Cu₃Cr₄Se₈ in Imm2, orthorhombic by r²SCAN → magnetic moment per formula unit 11.17 μB
calcite-type MnCO₃ by r²SCAN0 (remark: in its own antiferromagnetic order) → magnetic moment per formula unit 0.00 μB
FeCo₃Au₃ in Cm, monoclinic by PBEsol (remark: another spin order may be lower) → magnetic moment per formula unit 7.78 μB
Ba3Ga2Al6 in I4/mmm by PBE → magnetic moment per formula unit 0.00 μB
Na₄Ta₅W₄H₁₂ in I4/mmm, tetragonal by r²SCAN → magnetic moment per formula unit 0.00 μB
ScHf₂Nb₂N₄ in R3̄m, rhombohedral by r²SCAN → magnetic moment per formula unit 0.00 μB
Lu₂Mo₄O₁₅ in P2₁/c, monoclinic by HSE06 → magnetic moment per formula unit 0.00 μB
Re₂Fe₃Si₈ in I4₁/a, tetragonal by r²SCAN → magnetic moment per formula unit 0.00 μB
V₂AlO₄ in I4₁/amd, tetragonal by LDA → magnetic moment per formula unit 0.00 μB
SeBr4 in I-42m by r²SCAN+D4 → magnetic moment per formula unit 0.00 μB
SrEu₃Mg₄ in P4/mmm, tetragonal by HSE06 (remark: another spin order may be lower) → magnetic moment per formula unit 22.53 μB
Ni₂MnSi in Fm3̄m, cubic by r²SCAN → magnetic moment per formula unit 4.27 μB
Pd3PtB2 in Pm by r²SCAN → magnetic moment per formula unit 0.00 μB
Pd₁₇Tl₇ in P4/mmm, tetragonal by r²SCAN → magnetic moment per formula unit 0.00 μB
La₆CoIr in R3̄, rhombohedral by r²SCAN → magnetic moment per formula unit 0.09 μB
BaSn₂P₂ in R3̄m, rhombohedral by r²SCAN+rVV10 → magnetic moment per formula unit 0.00 μB
CdGa₄Sb₄S in I4̄, tetragonal by r²SCAN → magnetic moment per formula unit 0.00 μB
Mg₂Ga in I4/mmm, tetragonal by r²SCAN → magnetic moment per formula unit 0.00 μB
HfCo₄Si₂ in P4₂/mnm, tetragonal by r²SCAN → magnetic moment per formula unit 5.47 μB
Er₂S₃ in Pnma, orthorhombic by r²SCAN (remark: 4f moments left out) → magnetic moment per formula unit 0.00 μB
MnNi6In in P4/mmm by r²SCAN → magnetic moment per formula unit 6.57 μB
AgSbBr4 in P2/m by r²SCAN+rVV10 → magnetic moment per formula unit 0.00 μB
PaTi₂O₂ in Cmmm, orthorhombic by r²SCAN → magnetic moment per formula unit 0.00 μB
PdOsO4 in Cmmm by r²SCAN → magnetic moment per formula unit 0.00 μB
Nd2O2Te in P-3m1 by PBE (remark: 4f moments left out) → magnetic moment per formula unit 0.00 μB
CuFeO₂ in Pna2₁, orthorhombic by r²SCAN+U → magnetic moment per formula unit 0.00 μB
Ti2Re2S3Te5 in P3m1 by HSE06 (remark: doubtful; another spin order may be lower) → magnetic moment per formula unit 1.16 μB
Na₄Se₂S in P4₂/mcm, tetragonal by r²SCAN → magnetic moment per formula unit 0.00 μB
V₃C₂P in P6₃/mmc, hexagonal by r²SCAN → magnetic moment per formula unit 0.00 μB
LiBaF3 in Pm-3m by r²SCAN0 → magnetic moment per formula unit 0.00 μB
Cu₂IBr in P4/nmm, tetragonal by r²SCAN+D4 → magnetic moment per formula unit 0.00 μB
WOs in P6̄m2, hexagonal by r²SCAN → magnetic moment per formula unit 0.00 μB